Simulation summary

* La2BiCuSe5 (Cmc21): r²SCAN+rVV10 volume of the conventional unit cell (36 atoms) 906.1 Å³
* hexagonal K2Ni3As3 (P-6m2, No. 187): r²SCAN+rVV10 volume of the conventional unit cell (Z = 2) 339.0 Å³